Simulation summary

DFT-r2SCAN predicts that rhombohedral MgHfN2 in No. 166 has a S_vib(50 K) of 4.0 J/(mol K), a S_vib(100 K) of 16.0 J/(mol K), a S_vib(200 K) of 45.6 J/(mol K), a S_vib(298 K) of 72.4 J/(mol K), a S_vib(600 K) of 132.4 J/(mol K) and a S_vib(1000 K) of 180.8 J/(mol K).
r2SCAN+U gives monoclinic CrSbO5 in No. 15 a S_vib(50 K) of 9.1 J/(mol K), a S_vib(100 K) of 31.5 J/(mol K), a S_vib(200 K) of 82.6 J/(mol K), a S_vib(298 K) of 127.4 J/(mol K), a S_vib(600 K) of 227.5 J/(mol K) and a S_vib(1000 K) of 311.5 J/(mol K).
DFT-r2SCAN gives alpha-neodymium metaborate (NdB3O6) a S_vib(50 K) of 7 J/(mol K), a S_vib(100 K) of 31 J/(mol K), a S_vib(200 K) of 85 J/(mol K), a S_vib(298 K) of 134 J/(mol K), a S_vib(600 K) of 255 J/(mol K) and a S_vib(1000 K) of 366 J/(mol K).
DFT-r2SCAN predicts that monoclinic AgZn2GaSe4 in No. 6 has a S_vib(50 K) of 53.6 J/(mol K), a S_vib(100 K) of 128.0 J/(mol K), a S_vib(200 K) of 240.8 J/(mol K), a S_vib(298 K) of 315.2 J/(mol K), a S_vib(600 K) of 450.4 J/(mol K) and a S_vib(1000 K) of 552.0 J/(mol K).
DFT-r2SCAN gives C54-titanium disilicide (TiSi2) a S_vib(50 K) of 1.2 J/(mol K), a S_vib(100 K) of 9.9 J/(mol K), a S_vib(200 K) of 37.5 J/(mol K), a S_vib(298 K) of 61.2 J/(mol K), a S_vib(600 K) of 109.2 J/(mol K) and a S_vib(1000 K) of 146.4 J/(mol K). In the lab, it shows a standard entropy of 61.1 J/(mol K) (298.15 K).
r2SCAN+U predicts that monoclinic Ag2CuFeO4 in No. 10 has a S_vib(50 K) of 16.0 J/(mol K), a S_vib(100 K) of 52.0 J/(mol K), a S_vib(200 K) of 122.4 J/(mol K), a S_vib(298 K) of 181.6 J/(mol K), a S_vib(600 K) of 305.6 J/(mol K) and a S_vib(1000 K) of 404.0 J/(mol K).
DFT-r2SCAN predicts that apatite-type Ba10(PO4)6S has a S_vib(50 K) of 127 J/(mol K), a S_vib(100 K) of 353 J/(mol K), a S_vib(200 K) of 722 J/(mol K), a S_vib(298 K) of 992 J/(mol K), a S_vib(600 K) of 1578 J/(mol K) and a S_vib(1000 K) of 2066 J/(mol K).
r2SCAN+rVV10 gives Mn(SCN)2 in C2/m a S_vib(50 K) of 17.5 J/(mol K), a S_vib(100 K) of 54.6 J/(mol K), a S_vib(200 K) of 119.7 J/(mol K), a S_vib(298 K) of 168.0 J/(mol K), a S_vib(600 K) of 266.7 J/(mol K) and a S_vib(1000 K) of 346.5 J/(mol K).